{"compound": "B5C2", "space_group": "Aea2", "method": "HSE06 hybrid DFT", "computed band gap [eV]": 4.09}
{"compound": "Ca3Ni7Zn2", "space_group": "R-3m", "method": "r2SCAN meta-GGA", "ω_p [eV]": 2.62, "RMS Fermi velocity [×10⁵ m/s]": 2.30, "resistivity–mean free path product (ρλ) [×10⁻¹⁶ Ω m²]": 17.5, "minimum plasma frequency [eV]": 2.39, "Drude plasma energy (maximum over directions) [eV]": 2.73, "electrical resistivity times electron mean free path (ρ·λ) for transport along the best axis [×10⁻¹⁶ Ω m²]": 16.1}
{"compound": "C18H16BrFO2", "space_group": "P1", "method": "r2SCAN+rVV10 shifted to the HSE06 gap", "refractive index in the long-wavelength limit": 1.72, "electronic contribution to the dielectric constant": 2.97, "index of refraction at 589 nm": 1.76, "long-wavelength birefringence": 0.132, "birefringence Δn at 589 nm": 0.148, "Abbe number": 26}
{"compound": "YMgInTe3", "space_group": "Cmcm", "method": "r2SCAN+rVV10", "remark": "has imaginary modes", "largest imaginary phonon frequency [cm-1]": -15, "phonon cutoff frequency [cm-1]": 293, "highest LO phonon frequency at Γ [cm-1]": 292}
{"compound": "WV3Se8", "space_group": "Cm", "system": "nanosheet, 2-layer stack", "method": "rVV10", "magnetization M [μB/atom]": 0.21}
{"compound": "LaBiCu2O2Se2", "space_group": "P4mm", "system": "substitutional N impurity at the Se site, Wyckoff position 1a at (0, 0, 0.48), chemical potentials most favourable to the defect", "method": "r2SCAN with HSE06 band edges", "defect formation energy of the -1 charge state for E_F at the valence band edge [eV]": 4.03}
{"compound": "CaInAlS4", "space_group": "Cmcm", "method": "r2SCAN meta-GGA", "√⟨u²⟩ per Cartesian component for Ca at 298 K [Å]": 0.112, "√⟨u²⟩ per Cartesian component for In at 298 K [Å]": 0.116, "√⟨u²⟩ per Cartesian component for Al at 298 K [Å]": 0.104, "√⟨u²⟩ per Cartesian component for S at 298 K [Å]": 0.121}
{"compound": "Gd6Si3B", "space_group": "Amm2", "system": "(001) facet", "method": "r2SCAN meta-GGA", "γ_surf [J/m^2]": 1.12}
{"compound": "τ-Ni21Sn2B6", "method": "r2SCAN meta-GGA", "remark": "metallic, and in good metals electrons carry most of the heat", "bulk-to-shear modulus ratio": 2.72, "longitudinal elastic wave velocity (v_l) [km s⁻¹]": 6.30, "shear wave velocity [km s⁻¹]": 3.13, "v_m [km s⁻¹]": 3.51, "characteristic Debye temperature Θ [K]": 487, "κ_min [W/(m K)]": 1.5}
{"compound": "ScGaMoO6", "space_group": "P42nm", "method": "r2SCAN meta-GGA", "single-crystal elastic constant C11 [GPa]": 258, "single-crystal elastic constant C12 [GPa]": 176, "single-crystal elastic constant C13 [GPa]": 138, "single-crystal elastic constant C33 [GPa]": 434, "single-crystal elastic constant C44 [GPa]": 74.1, "single-crystal elastic constant C66 [GPa]": 182}
{"compound": "a-Na22.22O55.56Si22.22", "system": "substitutional Cr impurity at the Si site, ⟨…⟩ over sites", "method": "HSE06 hybrid DFT", "remark": "this method missed its lab check; a learned potential made the glass; HSE06 spreads holes too much in silica; often inside a band", "vertical transition level (0 → -1) relative to the valence band maximum [eV]": 5.35, "E_c − E_vert(0→-1) [eV]": -0.13}
{"compound": "PIO4", "space_group": "C2/c", "method": "r2SCAN meta-GGA", "average Bader volume per P atom [Å^3]": 2.9, "average Bader volume per I atom [Å^3]": 24.4, "average Bader volume per O atom [Å^3]": 15.5}